Computed values

crystal; symmetry; method; result
Ti₃Si₃N₈; Pm; GGA-PBEsol; "volume of the unit cell 167.9 Å³; number of atoms in the cell 14"
YSc₃Cu₄ intermetallic; P4/mmm; r²SCAN; "volume of the unit cell 143.3 Å³; number of atoms in the cell 8; volume per atom 17.91 Å³"